Simulation summary

Compound	Space group	Case	Functional	Remark	Result
Ba2Cd2P3	C2/m, no. 12	-	r2SCAN+rVV10	-	m_e* 0.44 m_0
Sb2(SO4)3	P2_1/c, no. 14	interstitial O	DD-RSH-CAM	-	(0/2+) level relative to the valence band maximum 2.50 eV; (0/2+) level's depth below the conduction band minimum 4.73 eV; (2-/0) level relative to the valence band maximum 2.64 eV; (2-/0) level's depth below the conduction band minimum 4.58 eV
CoAl(BO3)2	R-3	-	r2SCAN+U	-	calculated smallest direct band-gap energy E_g,dir 2.90 eV
Ca2Sn3O8	C2/m, no. 12	at 300 K	r2SCAN	-	median mean free path of heat-carrying phonons 68 nm; v_median of heat-carrying phonons 3.2 km/s; median lifetime of heat-carrying phonons 19 ps
InSnBi	Pnma	-	r2SCAN+rVV10	-	V/N 29.1 Å³ per atom
Ni3Rh3Ga	R-3, no. 148	-	r2SCAN	-	electron occupation of the 4p subshell per gallium atom 2.4; barycentre of the filled part of the Ga 4p band referenced to the Fermi energy -4.12 eV
Tl2RhNp3O12	P1, no. 1	-	r2SCAN shifted to the HSE06 gap	-	long-wavelength index of refraction 2.46; electronic contribution to the dielectric constant 6.03; real refractive index (589 nm) 2.28; static electronic birefringence 0.303; birefringence at a wavelength of 589 nm 0.627; energy at which direct absorption first reaches 1 per micrometre 1.41 eV
K2TiF6	P-3m1, no. 164	conduction electrons	r2SCAN + spin-orbit coupling	The electrons are so heavy that they may hop rather than move in bands, which the calculation assumes	Seebeck coefficient at 300 K and a carrier concentration of 1e+18 cm⁻³ -884 uV/K; Seebeck coefficient at 300 K and a carrier concentration of 1e+19 cm⁻³ -686 uV/K; Seebeck coefficient at 300 K and a carrier concentration of 1e+20 cm⁻³ -487 uV/K; Seebeck coefficient at 300 K and a carrier concentration of 1e+21 cm⁻³ -290 uV/K